Simulation summary

r2SCAN with HSE06 band edges run on O1 Se1 Th1 (P4/nmm), N dopant on a Se site finished: no. of unpaired electrons for defect charge +1 = 0.00, no. of unpaired electrons for defect charge 0 = 1, no. of unpaired electrons for defect charge -1 = 0.00
r2SCAN meta-GGA run on Ca2 O7 Ta2 (P21) finished: static dielectric constant ε0 = 30.0; vs measured: Ca2 O7 Ta2 (monoclinic weberite polytype): static permittivity 22.6 (ceramic, microwave frequency, corrected for porosity)
r2SCAN + SOC run on MnPd2Sn4 (R-3m) finished: orbital moment μL of Pd for spins parallel to the c axis = 0.004 Bohr magnetons, palladium orbital moment m_orb for S ∥ a = 0.006 Bohr magnetons
the Bethe-Salpeter equation for an X-ray absorption spectrum (on r2SCAN's bands) run on B1 F4 N1 O1 (P212121), element: N finished: BSE absorption cross-section at the first N K-edge peak = 17.28 Mb